Calculations on Au2In2BiSb (P-4m2) with PBEsol yield a volume of the conventional unit cell of 151.0 Å³ and a number of atoms in the cell of 6.